LiMnF4 [P21/c]; G0W0@HSE06; least direct gap within one spin by G0W0 from HSE06: 6.23 eV; splitting of the conduction edge between the spins by G0W0 from HSE06: 1.40 eV; band gap by G0W0 from HSE06: 6.13 eV; splitting of the valence edge between the spins by G0W0 from HSE06: 2.61 eV
rutile MnO$_{2}$; G0W0@HSE06; least direct gap within one spin by G0W0 from HSE06: 1.80 eV; splitting of the conduction edge between the spins by G0W0 from HSE06: 0.00 eV; splitting of the valence edge between the spins by G0W0 from HSE06: 0.00 eV